First-principles data

Formula & Symmetry & Theory & Electronic mean free path ℓ at T = 300 K [nm] \\
\hline
Rh3Sn2Bi & P-62m & phonons alone in PBEsol, at 300 K & 12.7 \\